{"formula": "monoclinic Cl6LiMn2Rb", "sg": "C2/c", "xc": "r2SCAN+U+rVV10", "unit cell volume [Å³]": 1122, "number of formula units Z": 4}